Simulation summary

crystal, space group, system, method, mean IS (vs. CaSnO3 or SnO2) [mm/s]
LaRhCuSn2, P21/m, 119Sn Mössbauer spectrum, DFT (r2SCAN), 1.70